Calculations on GaIr2Y4 [R-3m, no. 166] with r2SCAN yield an E_form of -0.77 eV atom⁻¹.

Calculations on the LaS (100) [Fm-3m]/LaYO3 (100) [Pnma] interface with r2SCAN+rVV10 with HSE06 band edges (remark: this method failed a lab check: a barrier's change between two metals on one substrate) yield a φ_Bn of 1.75 eV and a φ_Bp of 4.61 eV.

Calculations on MnSnVO6 [P2/c] with r2SCAN+U+rVV10 yield a D_calc of 5.68 g/cm³ and a decomposition energy (negative if stable) of 38 meV/atom.

With r2SCAN+U, we obtain for F6LuTi [Immm, no. 71] a magnetic moment of 0.12 μB per atom.

With r2SCAN+rVV10, we obtain for Cs3Sm2TmSe6 [C2/m] an energy separation ΔE to the next valence band of 0.00 eV.

With r2SCAN+U, we obtain for Ba6Co6FO16 [Cm, no. 8] a convex hull distance ΔE_hull of 13 meV/atom and a D_calc of 5.99 g/cm³.

With r2SCAN, we obtain for HfNiSc [Pnma, no. 62] a ħω_p (intraband, unscreened) of 2.36 eV, an unscreened plasma energy (minimum over polarisation directions) of 2.09 eV, a first (lowest) plasmon energy of 14.79 eV, a solar absorptance of an opaque sample of 49 %, a T_lum (film thickness 10 nm) of 28 % and a width of the photon-energy range with hyperbolic dispersion of 0.00 eV.

Calculations on a substitutional antimony impurity at the germanium site (Sb_Ge) in melilite-type Ge2MnOS6Sr2 (1 of 8 replaced) with r2SCAN (remark: not the ground state) yield a unit-cell parameter a of 9.564 Å, a lattice parameter c of 6.268 Å, a d_avg (doped site to nearest atom) of 2.160 Å and a volume change per atom of 1.308 %.

With r2SCAN, we obtain for Y5Ir4Zn [P4/mmm] a σ_abs/V for a small spherical nanoparticle in water at λ = 400–700 nm of 24 μm²/μm³ and a σ_abs/V for a small spherical nanoparticle in water at λ = 700–1350 nm of 4.1 μm²/μm³.

With r2SCAN+rVV10, we obtain for Fd-3m Si(111) on C2/m MgMoO4(110) a shortest nearest-neighbor distance across the interface of 1.71 Å.

Calculations on p-type carriers in α-SSn [Pnma, no. 62] with r2SCAN with spin–orbit coupling (remark: The undoped crystal's own electrons and holes change the coefficient by 10 μV/K or more up to 10¹⁸ per cm³ at 900 K, and the second set's often at heavier doping and lower temperature too. Those values hang on the gap, and on giving electrons and holes the same relaxation time. r2SCAN usually makes a gap too narrow. HSE06 gives these bands a gap of 1.17 eV) yield a peak thermoelectric power factor per relaxation time at 300 K of 9.1 ×10¹⁰ W/(m K² s), a peak thermoelectric power factor per relaxation time at 600 K of 23 ×10¹⁰ W/(m K² s) and a peak thermoelectric power factor per relaxation time at 900 K of 39 ×10¹⁰ W/(m K² s).

Calculations on BaSrNi2As4 [Amm2] with r2SCAN yield a principal EFG component V_zz at the Ba site of 1.17 ×10²¹ V/m², an EFG asymmetry parameter η at the Ba site of 0.55, a size of the Ba NMR quadrupolar coupling C_Q of 6.70 MHz, a highest-frequency Ba NQR line of 3.52 MHz, a principal EFG component V_zz at the Sr site of -0.45 ×10²¹ V/m² and an EFG asymmetry parameter η at the Sr site of 0.31.

Calculations on ScRh3Al2 [P-3m1] with r2SCAN yield a Sc 3d electron count per atom (filled states) of 1.8, a band center ε_3d − E_F of occupied Sc states of -3.24 eV, a Rh 4d electron count per atom (filled states) of 8.4, a band center ε_4d − E_F of occupied Rh states of -3.25 eV, an Al 3p electron count per atom (filled states) of 2.1 and a band center ε_3p − E_F of occupied Al states of -4.06 eV.

With r2SCAN, we obtain for CoFeB metallic glass (atomic ratio Co:Fe:B = 52:33:15) (remark: a learned potential made the glass) a material density of 8.067 g/cm³, an average number of nearest neighbors per atom of 12.335, an average distance between bonded atoms of 2.464 Å and a formation energy of 0.025 eV atom⁻¹.

Calculations on BaGaO5Sb [C2/c, no. 15] with r2SCAN yield a non-SOC r2SCAN band gap of 2.68 eV.

With PBEsol, we obtain for a (100) slab of As2CaCo2 [P4/nmm, no. 129] (4.0 Å thick film) a mean NN distance of 2.387 Å, a slab thickness between the outermost nuclei of 2.977 Å and a separation of the closest pair of atoms of 2.261 Å.

Calculations on C16H20NiO10 [P-1] with r2SCAN+rVV10 yield a Ni 3d electron count per atom (filled states) of 8.2, a Ni 3d-band center vs. VBM (occupied states) of -1.58 eV, a H 1s electron count per atom (filled states) of 0.6, a H 1s-band center vs. VBM (occupied states) of -6.95 eV, a C 2p electron count per atom (filled states) of 2.6 and a C 2p-band center vs. VBM (occupied states) of -5.56 eV.

Calculations on As2Fe2Pd [I4/mmm, no. 139] with r2SCAN (remark: the magnetic order is undecided) yield a maximum local moment m_max of 2.31 μ_B, a μ_0M of 0.63 T, a magnitude of the spin polarisation P at the Fermi energy of 20 % and an energy advantage of parallel spin alignment over the best alternative arrangement of 3 meV per magnetic atom.

Calculations on a vacant lithium site (Va_Li) in Li8O9Ta2 [P-1, no. 2] (2i position, fractional coordinates 0.45, 0.12, 0.26) with r2SCAN with HSE06 band edges yield a number of unpaired electrons per defect of charge +2 of 1, a number of unpaired electrons per defect of charge +1 of 0.00, a number of unpaired electrons per defect of charge 0 of 1 and a number of unpaired electrons per defect of charge -1 of 0.00.

With r2SCAN+rVV10, we obtain for Pd2RbSe3 [P-3m1, no. 164] an ab-plane hole mass of 0.81 mₑ and an effective hole mass along the crystallographic c axis of 35 mₑ.

Calculations on SrHfNi10 [Pmmm] with r2SCAN yield a partial DOS of Sr 4d states at E_F per eV and Sr atom of 0.22, a partial DOS of Hf 5d states at E_F per eV and Hf atom of 0.39 and a partial DOS of Ni 3d states at E_F per eV and Ni atom of 0.73.

Calculations on NSiTi2 [P63/mmc, no. 194] with the RPA on formation and cohesion (on r2SCAN's orbitals) (remark: from hcp Ti) yield a RPA-calculated E_form of -1.197 eV atom⁻¹.

With r2SCAN+rVV10, we obtain for ordered LaTe0.2S0.8 [Immm, no. 71] a plasma energy ħω_p of 4.79 eV, an rms band velocity at the Fermi level of 6.47 ×10⁵ m/s, a figure of merit ρ_0λ of 14.8 ×10⁻¹⁶ Ω m², a minimum plasma frequency of 4.47 eV, a max. plasma freq. of 5.13 eV and a product of resistivity and electron mean free path along the most favourable axis of 13.3 ×10⁻¹⁶ Ω m².

With rev-vdW-DF2, we obtain for a sheet of LiO2Cl [P42/ncm] (1 layer) a cleavage energy of 0.29 J/m^2.

Calculations on CrV4W5 [P4/mmm, no. 123] with r2SCAN yield an average QTAIM atomic volume of V of 10.1 Å^3, an average QTAIM atomic volume of W of 18.3 Å^3 and an average QTAIM atomic volume of Cr of 11.0 Å^3.

With r2SCAN, we obtain for Ga4La2Pt3Ru [P-4m2, no. 115] (remark: metallic, and in good metals electrons carry most of the heat) a K/μ of 3.50, a compressional wave velocity of 4.10 km s⁻¹, a transverse sound velocity of 1.87 km s⁻¹, a mean sound velocity v_m of 2.10 km s⁻¹, a Debye characteristic temperature of 234 K and an amorphous limit of the lattice thermal conductivity of 0.61 W/m·K.

With r2SCAN+rVV10 with HSE06 band edges, we obtain for Rh(111) on CeO2(111) (fluorite structure) a φ_Bn of 0.92 eV.

Calculations on Br2CeS2 [C2/m, no. 12] with r2SCAN+rVV10 yield a shear modulus G of 7.6 GPa, a Young's modulus of elasticity of 19.5 GPa, a Poisson's ratio σ of 0.29, a D_calc of 4.04 g/cm³, an inverse volume compressibility of 13.7 GPa and a universal elastic anisotropy (A_U) of 1.8.

Calculations on a random alloy of CuIn0.5B0.5Se2 [I-42d] with r2SCAN yield an alloy mixing energy E_mix of 53.1 meV/atom, a regular solution parameter Ω of 0.849 eV per shared site, a D_calc of 5.76 g/cm³ and a (V − V_Vegard)/V_Vegard of 0.0 %.

With HSE12, we obtain for Y3Zr3SbAs5 [Cm] a V/N of 22.7 Å^3/atom.

With r2SCAN, we obtain for HfInNb2 [P4/mmm, no. 123] a reflectance at a wavelength of 450 nm of 57 %, a reflectance at a wavelength of 550 nm of 56 %, a reflectance at a wavelength of 633 nm of 56 % and a reflectance at a wavelength of 650 nm of 57 %.

With r2SCAN+rVV10, we obtain for Ce3GeSe8Tl3 [R-3m, no. 166] a largest magnetic moment from the spin density integrated over an atomic sphere of 0.43 μ_B.